Simulation summary

According to r2SCAN+DMFT at 600 K with a fixed double counting, paramagnetic, LuFe4B (space group P6/mmm, #191) has a calculated paramagnetic-phase band gap from dynamical mean-field theory of 0.0 eV, a largest instantaneous local magnetic moment along one axis from DMFT of 2.20 Bohr magnetons and a largest long-lived local moment along one axis in paramagnetic DMFT of 1.46 Bohr magnetons.
At the PBEsol+DMFT at 600 K with a fixed double counting, paramagnetic level, ZnTi2Te4 (space group Fd-3m, #227) (double counting: fixed, bands: pbesol, kelvin: 600) shows a calculated paramagnetic-phase band gap from dynamical mean-field theory of 0.0 eV, a DMFT mass enhancement of 1.96, an electronic specific heat coefficient γ per formula unit from dynamical mean-field theory of 46.1 mJ/(mol K²), a largest long-lived local moment along one axis in paramagnetic DMFT of 0.76 Bohr magnetons and a largest instantaneous local magnetic moment along one axis from DMFT of 1.66 Bohr magnetons.
At the PBEsol+DMFT at 600 K with a fixed double counting, paramagnetic level, Fe7Rh (space group Im-3m, #229) shows a calculated paramagnetic-phase band gap from dynamical mean-field theory of 0.0 eV, a largest instantaneous local magnetic moment along one axis from DMFT of 2.61 Bohr magnetons and a largest long-lived local moment along one axis in paramagnetic DMFT of 2.27 Bohr magnetons.
At the PBEsol+DMFT at 600 K with a fixed double counting, paramagnetic level, Ti3ZnN (space group Pm-3m, #221) (double counting: fixed, bands: pbesol, kelvin: 600) shows a calculated paramagnetic-phase band gap from dynamical mean-field theory of 0.0 eV, a DMFT mass enhancement of 1.26, an electronic specific heat coefficient γ per formula unit from dynamical mean-field theory of 10.1 mJ/(mol K²), a long-lived local magnetic moment (DMFT) of 0.18 Bohr magnetons and a DMFT instantaneous local magnetic moment of 1.629 Bohr magnetons.